r²SCAN+rVV10 predicts that KCuZnS2 (I-4m2) has a total spin moment of 0.00 μB per formula unit.
r²SCAN predicts that Ga15Co16Mo16 (I-43m) has a total spin moment of 0.00 μB per formula unit.
r²SCAN predicts that GaPu (I4/mmm) (remark: another spin order may be lower) has a total spin moment of 5.53 μB per formula unit.
r²SCAN+rVV10 gives Bi2RuSbO14Se2 (P-31c) a total spin moment of 0.00 μB per formula unit.